Compound, Space group, Theory, DOS near EF (about ±0.2 eV) [states/eV per atom]
InAgAu2Pd, P3m1, TM, 0.349